DFT results

With PET-OMAD-S (machine-learned potential), we obtain for BiSeO (I4/mmm) a standard entropy at 298.15 K of 106.53 J/(mol K).

Calculations on Mg2SrS3 (P-3m1) with DFT (PBEsol) yield a standard entropy at 298.15 K of 172.92 J/(mol K), a direction-averaged optical dielectric constant of 5.482, a direction-averaged n(0) of 2.341 and a n_e − n_o of 0.028.